First-principles data

DFT (PBEsol) run on LiCa₂NTe [P4/mmm, tetragonal] finished: c33 = 92.93 GPa, c44 = 48.65 GPa, Hill-averaged Poisson ratio = 0.187, polycrystalline longitudinal elastic wave velocity v_l = 5.600 km/s, S-wave velocity of the polycrystalline material = 3.475 km/s, θ_D from elastic constants = 422.0 K
DFT (PBEsol) run on LaAgOSe [P4/nmm, tetragonal], +2% uniaxial strain along [001] finished: min. optical phonon freq. at Γ (imag. as negative) = 43.07 cm^-1